DFT results

* PbCl2-type EuCl2 (001) surface, Cl-terminated, with Eu, Cl and Cl beneath: r²SCAN+rVV10 surface formation energy 0.5 J m-2
* Cd2HgS2Te (010) surface (No. 44), slab thickness = 12.9 Å: TPSS (remark: doubtful: it includes the strain energy of another functional's geometry) surface formation energy 0.3 J m-2
* CaCuSn3 (Cmmm), (131) surface, ending in CuSn3 over 2 Ca: DFT-r2SCAN surface formation energy 0.6 J m-2
* ScPdGe (P-62m), (10-10) surface: DFT-r2SCAN surface formation energy 1.6 J m-2
* Pt5AlP (platinum aluminum phosphide) (No. 123), (001) slab, terminated by half a plane of P, with 2 Pt beneath: DFT-r2SCAN surface formation energy 1.4 J m-2
* TiVMo2N4 (P3m1), (11-20) surface, 7.0 Å film: MACE-MPA-0 (machine-learned potential) surface formation energy 1.9 J m-2
* CaNiCoF6 (calcium nickel cobalt fluoride) (No. 102), (100) slab, terminated by 2 F, with F beneath: r²SCAN+U surface formation energy 0.7 J m-2
* antiperovskite Yb3SnO (110) surface (No. 221), terminated by half a plane of YbSnO, with 2 Yb beneath: DFT-r2SCAN surface formation energy 1.2 J m-2